r²SCAN+rVV10 run on BiAlSe2 (R-3m, no. 166) finished: daylight through a 10 nm film = 36 %, width of hyperbolic range = 1.28 eV, mean interband ε2 from 800 to 2500 nm = 0.69
r²SCAN+rVV10 run on Cs3PbBi2 (Ibam, no. 72) finished: daylight through a 10 nm film = 39 %, width of hyperbolic range = 0.23 eV, mean interband ε2 from 800 to 2500 nm = 5.2